At the r2SCAN level, Sr2Zn2GeSi in P-6m2, hexagonal shows a reflectance (450 nm) of 39 %, a reflectance (550 nm) of 52 %, a reflectance (633 nm) of 52 % and a reflectance (650 nm) of 52 %. According to r2SCAN+rVV10, TaTe3 in Cmcm, orthorhombic has a reflectance (450 nm) of 47 %, a reflectance (550 nm) of 42 %, a reflectance (633 nm) of 42 % and a reflectance (650 nm) of 41 %. At the r2SCAN level, BaIrO3 in P6_3/mmc, hexagonal shows a reflectance (450 nm) of 16 %, a reflectance (550 nm) of 11 %, a reflectance (633 nm) of 13 % and a reflectance (650 nm) of 18 %. At the r2SCAN level, ErMnNi4 in F-43m, cubic shows a reflectance (450 nm) of 54 %, a reflectance (550 nm) of 65 %, a reflectance (633 nm) of 68 % and a reflectance (650 nm) of 68 %. At the r2SCAN level, La3Cu2Ag in P4/mmm shows a reflectance (450 nm) of 50 %, a reflectance (550 nm) of 48 %, a reflectance (633 nm) of 52 % and a reflectance (650 nm) of 53 %. According to r2SCAN, MgPd6Au8 in R-3, rhombohedral has a reflectance (450 nm) of 56 %, a reflectance (550 nm) of 56 %, a reflectance (633 nm) of 57 % and a reflectance (650 nm) of 58 %. According to r2SCAN, Ca2RuZn6 in P-3m1, trigonal has a reflectance (450 nm) of 65 %, a reflectance (550 nm) of 64 %, a reflectance (633 nm) of 65 % and a reflectance (650 nm) of 65 %. At the r2SCAN level, Na6Au7Cd16 in Fm-3m, cubic shows a reflectance (450 nm) of 78 %, a reflectance (550 nm) of 74 %, a reflectance (633 nm) of 75 % and a reflectance (650 nm) of 75 %. At the r2SCAN level, Nb6Rh5Ir in Immm, orthorhombic shows a reflectance (450 nm) of 62 %, a reflectance (550 nm) of 63 %, a reflectance (633 nm) of 59 % and a reflectance (650 nm) of 59 %. At the r2SCAN level, Y3RhCu3 in C2/m, monoclinic shows a reflectance (450 nm) of 50 %, a reflectance (550 nm) of 55 %, a reflectance (633 nm) of 57 % and a reflectance (650 nm) of 57 %. According to r2SCAN, Li6CdIn in Amm2 has a reflectance (450 nm) of 66 %, a reflectance (550 nm) of 66 %, a reflectance (633 nm) of 67 % and a reflectance (650 nm) of 67 %. At the r2SCAN level, Sc4Rh2Zn in R-3m shows a reflectance (450 nm) of 39 %, a reflectance (550 nm) of 40 %, a reflectance (633 nm) of 52 % and a reflectance (650 nm) of 53 %. At the r2SCAN level, YTiIr in P4/nmm, tetragonal shows a reflectance (450 nm) of 43 %, a reflectance (550 nm) of 32 %, a reflectance (633 nm) of 53 % and a reflectance (650 nm) of 53 %. According to r2SCAN+rVV10, La2Sn3Bi3 in Pmmm, orthorhombic has a reflectance (450 nm) of 64 %, a reflectance (550 nm) of 66 %, a reflectance (633 nm) of 66 % and a reflectance (650 nm) of 66 %. At the r2SCAN level, Ca2Ir2P in C2/c, monoclinic shows a reflectance (450 nm) of 40 %, a reflectance (550 nm) of 41 %, a reflectance (633 nm) of 41 % and a reflectance (650 nm) of 42 %. At the r2SCAN level, Li2Pd3Al in P-3m1, trigonal shows a reflectance (450 nm) of 58 %, a reflectance (550 nm) of 64 %, a reflectance (633 nm) of 67 % and a reflectance (650 nm) of 68 %. According to r2SCAN, Cu5Au7 in C2/m, monoclinic has a reflectance (450 nm) of 53 %, a reflectance (550 nm) of 63 %, a reflectance (633 nm) of 70 % and a reflectance (650 nm) of 73 %. At the r2SCAN level, Sr2Rh2Al in C2/c, monoclinic shows a reflectance (450 nm) of 46 %, a reflectance (550 nm) of 52 %, a reflectance (633 nm) of 50 % and a reflectance (650 nm) of 50 %. According to r2SCAN, SrAgAu2Ga2 in P-3m1, trigonal has a reflectance (450 nm) of 52 %, a reflectance (550 nm) of 65 %, a reflectance (633 nm) of 67 % and a reflectance (650 nm) of 68 %. According to r2SCAN, Ti5Ru4Pd in P4/mmm, tetragonal has a reflectance (450 nm) of 59 %, a reflectance (550 nm) of 55 %, a reflectance (633 nm) of 55 % and a reflectance (650 nm) of 55 %. According to r2SCAN, YSc2NiCu2Al3 in Amm2, orthorhombic has a reflectance (450 nm) of 52 %, a reflectance (550 nm) of 50 %, a reflectance (633 nm) of 53 % and a reflectance (650 nm) of 53 %. According to r2SCAN, CaCuGa6 in P4/mmm, tetragonal has a reflectance (450 nm) of 62 %, a reflectance (550 nm) of 63 %, a reflectance (633 nm) of 60 % and a reflectance (650 nm) of 60 %. At the r2SCAN level, Au6Ga2Sb in C2/m, monoclinic shows a reflectance (450 nm) of 71 %, a reflectance (550 nm) of 76 %, a reflectance (633 nm) of 78 % and a reflectance (650 nm) of 78 %. According to r2SCAN, LaCu3Zn2 in Cmmm, orthorhombic has a reflectance (450 nm) of 48 %, a reflectance (550 nm) of 59 %, a reflectance (633 nm) of 72 % and a reflectance (650 nm) of 75 %. According to r2SCAN, Fe5Zn2Ga in I4/mmm has a reflectance (450 nm) of 55 %, a reflectance (550 nm) of 59 %, a reflectance (633 nm) of 62 % and a reflectance (650 nm) of 62 %. According to r2SCAN, Ti3VGa2 in P-3m1, trigonal has a reflectance (450 nm) of 54 %, a reflectance (550 nm) of 54 %, a reflectance (633 nm) of 54 % and a reflectance (650 nm) of 54 %. At the r2SCAN level, Pd6Pt5Cu in Cmmm, orthorhombic shows a reflectance (450 nm) of 68 %, a reflectance (550 nm) of 73 %, a reflectance (633 nm) of 77 % and a reflectance (650 nm) of 77 %. According to r2SCAN, Hf3Pt4Si4 in Immm, orthorhombic has a reflectance (450 nm) of 45 %, a reflectance (550 nm) of 46 %, a reflectance (633 nm) of 49 % and a reflectance (650 nm) of 50 %. According to r2SCAN, CuInGa2 in Cmcm, orthorhombic has a reflectance (450 nm) of 83 %, a reflectance (550 nm) of 84 %, a reflectance (633 nm) of 85 % and a reflectance (650 nm) of 85 %. At the r2SCAN level, La6ScZn5 in Cmmm shows a reflectance (450 nm) of 63 %, a reflectance (550 nm) of 58 %, a reflectance (633 nm) of 62 % and a reflectance (650 nm) of 62 %. According to r2SCAN, Ta2Rh5Al in Pbam, orthorhombic has a reflectance (450 nm) of 55 %, a reflectance (550 nm) of 54 %, a reflectance (633 nm) of 54 % and a reflectance (650 nm) of 53 %. According to r2SCAN, SrMg2Al2 in I4/mmm, tetragonal has a reflectance (450 nm) of 54 %, a reflectance (550 nm) of 56 %, a reflectance (633 nm) of 64 % and a reflectance (650 nm) of 65 %.